Calculations on Ba3CaCu5Ag (P21/m) with DFT-r2SCAN yield a unit cell volume (Z = 2) of 535.2 Å³ and a volume per atom of 26.76 Å³.
Calculations on SnCSi (Imm2) with DFT-r2SCAN yield a unit cell volume of 205.7 Å³ and a number of atoms in the cell of 12.
With r2SCAN+rVV10, we obtain for Zr2As5 (Cmcm) a unit cell volume (28 atoms) of 552.7 Å³.
Calculations on Ca2V2O7 (C2/m) with r2SCAN+U yield a unit cell volume of 323.6 Å³, a number of atoms in the cell of 22 and a volume per atom of 14.71 Å³.